Compound & Space group & Case & Functional & Result \\
\hline
Ba$_{2}$Ga$_{4}$PdPt$_{3}$ & No. 115 & - & DFT (r2SCAN) & cell volume per atom 21 Å³ per atom \\
YAu6In & C2/m & - & DFT (r2SCAN) & theoretical bandgap energy 0.0 eV \\
ScRuSi2 & Pnma & - & DFT (r2SCAN) & ρλ product along the least favorable axis 34.0 ×10⁻¹⁶ Ω m² \\
Hg$_{2}$In$_{4}$MnPb$_{2}$ & No. 10 & wavelength: 633, thickness: 10 & r²SCAN, from the optical spectrum & free-carrier plasma energy 4.74 eV \\
C$_{14}$H$_{30}$CoN$_{2}$O$_{16}$ & No. 2 & - & r²SCAN+U+rVV10 & 2p-projected electron count per N site in the occupied bands 3.7; mean energy of the filled nitrogen 2p states measured from the valence band edge -7.44 eV; 1s-projected electron count per H site in the occupied bands 0.5; mean energy of the filled hydrogen 1s states measured from the valence band edge -6.58 eV; 3d-projected electron count per Co site in the occupied bands 7.2; mean energy of the filled cobalt 3d states measured from the valence band edge -1.97 eV \\
CuSn$_{6}$Ti$_{10}$ & No. 162 & - & DFT (r2SCAN) & B$_{0}$ 112 GPa \\
Mn$_{3}$O$_{6}$Rb & No. 12 & - & r²SCAN+U shifted to the HSE06 gap & theoretical onset–gap separation (E$_{onset}$ − E$_{gap}$) 0.12 eV; photon energy hν at the 10 per micron onset of direct absorption 4.36 eV; absorption coefficient at 589 nm from direct transitions 0.00 per μm; ideal solar cell efficiency for a 0.5 μm thick absorber with direct absorption only 4.0 % \\
In$_{2}$Sn$_{5}$V$_{3}$ & No. 191 & - & DFT (r2SCAN) & volumetric mass density 5.91 g/cm³; energy relative to competing phases 183 meV atom⁻¹; cohesive energy E$_{c}$ 3.41 eV atom⁻¹; DOS at the Fermi level 0.64 per eV per atom \\
AuLa$_{2}$Zn & No. 225 & - & DFT (r2SCAN) & theoretical E$_{gap}$ with SO coupling 0.00 eV \\
SrSn & Cmcm & - & DFT (r2SCAN) & net spin moment 0.0 μ_B/atom \\
Sc6Pd7Al16 & Fm-3m & - & DFT (r2SCAN) & F$_{vib}$(50 K) 40 meV atom⁻¹; F$_{vib}$(100 K) 38 meV atom⁻¹; F$_{vib}$(200 K) 24 meV atom⁻¹; F$_{vib}$(298 K) 0.0 meV atom⁻¹; F$_{vib}$(600 K) -115 meV atom⁻¹; F$_{vib}$(1000 K) -326 meV atom⁻¹ \\
Ca$_{2}$LaMn$_{3}$O$_{9}$ & No. 62 & - & r²SCAN+U & mean Bader atomic volume of calcium 11.3 Å³; mean Bader atomic volume of lanthanum 16.5 Å³; mean Bader atomic volume of manganese 6.8 Å³; mean Bader atomic volume of oxygen 11.7 Å³ \\
B$_{2}$Br$_{8}$KLi & No. 148 & - & r²SCAN+rVV10 & main component V$_{zz}$ of the EFG tensor at K 0.083 ×10²¹ V/m²; η$_{Q}$(K) 0.00; magnitude of C$_{Q}$(K) 0.121 MHz; position of the highest-frequency peak in the potassium NQR spectrum 0.060 MHz; main component V$_{zz}$ of the EFG tensor at Li -0.01 ×10²¹ V/m²; η$_{Q}$(Li) 0.00 \\
V2CrRu & P4/mmm & - & DFT (r2SCAN) & ΔE$_{f}$ -0.3 eV atom⁻¹ \\
Ag$_{2}$MgSn & No. 123 & - & BEEF-vdW & electronic DOS in a window of about ±0.2 eV centered on the Fermi energy 0.333 states/eV per atom \\
SrAl2O4 & P63 & - & DFT (r2SCAN) & α$_{e}$ 3.23; electron polaron binding energy 157 meV; electron polaron effective mass 0.86 mₑ; hole Fröhlich coupling constant 9.41; mean LO phonon frequency ω$_{LO}$ 46 meV \\
Bi2Ru2O7 & Fd-3m & - & DFT (r2SCAN) & shear modulus μ 86.5 GPa; Young's modulus (Y) 225 GPa; Poisson's ratio (μ) 0.30; volumetric mass density 8.82 g/cm³; bulk modulus (K) 189 GPa; universal anisotropic index 0.01 \\
La3Au2Zn2Si4 & Immm & - & DFT (r2SCAN) & mean Bader effective charge Q$_{B}$ of La 1.58 e; mean Bader effective charge Q$_{B}$ of Au -1.43 e; mean Bader effective charge Q$_{B}$ of Zn -0.01 e; mean Bader effective charge Q$_{B}$ of Si -0.47 e \\
Zn2Sc2O5 & P21/c & - & DFT (r2SCAN) & net spin moment 0.0 μ_B/atom \\
BaGeSe$_{3}$ & No. 12 & - & hybrid DFT (HSE06) & theoretical bandgap energy 2.1 eV \\
cubic perovskite AlNdO$_{3}$ & No. 221 & - & DFT (r2SCAN) & main component V$_{zz}$ of the EFG tensor at Nd 0.00 ×10²¹ V/m²; main component V$_{zz}$ of the EFG tensor at Al 0.00 ×10²¹ V/m²; main component V$_{zz}$ of the EFG tensor at O 1.01 ×10²¹ V/m²; η$_{Q}$(O) 0.00; magnitude of C$_{Q}$(O) 0.627 MHz; position of the highest-frequency peak in the oxygen NQR spectrum 0.188 MHz \\
BePb$_{3}$S$_{4}$ & No. 215 & - & DFT (r2SCAN) & optical reflectance for 589 nm light 31.02 %; n at 589 nm 3.076; extinction coefficient k at 589 nm 1.106; n at 193 nm 1.239; extinction coefficient k at 193 nm 1.778 \\
Fe$_{3}$MoO$_{12}$Sr$_{4}$ & No. 123 & - & hybrid DFT (HSE06) & largest sphere-integrated Fe moment magnitude 4.02 Bohr magnetons; largest sphere-integrated O moment magnitude 0.11 Bohr magnetons \\
PdRh$_{2}$Te$_{2}$ & No. 72 & - & DFT (r2SCAN) & CIELAB lightness L* 80; color coordinate a* 0.00; b* 2; CIE 1976 a,b chroma 2 \\
Ca2PtAu & Fm-3m & - & DFT (r2SCAN) & optical reflectivity R at 450 nm 56 %; optical reflectivity R at 550 nm 62 %; optical reflectivity R at 633 nm 66 %; optical reflectivity R at 650 nm 65 % \\
Hg2GeSiP4 & I-4 & - & Boltzmann equation in r²SCAN & fraction of the phonon thermal conductivity carried by interband tunneling at 300 K (r2SCAN BTE) 2.23 %; κ$_{L}$ anisotropy (max/min) at 300 K from the r²SCAN phonon BTE 1.16; lattice contribution to the thermal conductivity along the least conducting axis at 300 K, calculated by solving the BTE with the r²SCAN functional 2.37 W/(m·K); average phonon broadening relative to mode frequency at 300 K from the BTE with the r2SCAN functional 1.22 %; average lattice thermal conductivity at 300 K (r2SCAN) 2.62 W/(m·K) \\
Lu2TiO5 & Ama2 & - & DFT (r2SCAN) & net spin moment 0.0 μ_B/atom \\
Al$_{4}$GaV$_{4}$ & No. 139 & - & DFT (r2SCAN) & electronic DOS at the Fermi energy 0.35 per eV per atom \\
Rh$_{2}$Si$_{2}$Y & No. 129 & - & DFT (r2SCAN) & mean Bader atomic volume of yttrium 14.6 Å³; mean Bader atomic volume of rhodium 20.5 Å³; mean Bader atomic volume of silicon 13.2 Å³ \\
Ni2VGe & P21/m & - & DFT (r2SCAN) & elastic tensor component C$_{44}$ 105 GPa; elastic tensor component C$_{55}$ 34.2 GPa; elastic tensor component C$_{66}$ 98.9 GPa; elastic tensor component C$_{15}$ -10.0 GPa; elastic tensor component C$_{25}$ 13.7 GPa; elastic tensor component C$_{35}$ 9.4 GPa \\
Co$_{3}$Nb$_{2}$Zn$_{2}$ & No. 166 & - & DFT (r2SCAN) & lattice parameter a 4.223 Å; c lattice constant 19.00 Å; volumetric mass density 8.372 g/cm³; mean nearest-neighbour distance 2.438 Å; separation of the closest pair of atoms 2.421 Å \\
Ca$_{2}$GaSn$_{4}$ & No. 139 & - & DFT (r2SCAN) & plasma energy ħω_p 5.35 eV; r.m.s. Fermi speed 7.27 ×10⁵ m/s; ρ·λ 14.0 ×10⁻¹⁶ Ω m²; lowest free-carrier plasma energy 3.45 eV; highest plasma frequency ω$_{p}$ in any direction 6.08 eV; electrical resistivity times electron mean free path (ρ·λ) for transport along the best axis 11.7 ×10⁻¹⁶ Ω m² \\